First-principles data

| Formula | Symmetry | Theory | Remark | Result |
|---|---|---|---|---|
| ScPtIn₂ | I4/mmm | SevenNet-0 (machine-learned potential) | doubtful: it relaxed to a cell whose proportions differ from the given one's by over 8% | unit cell volume (16 atoms) 341.4 Å³ |
| TiNiSi | P6̄2m | SevenNet-0 (machine-learned potential) | - | unit cell volume 118.3 Å³; number of atoms in the cell 9 |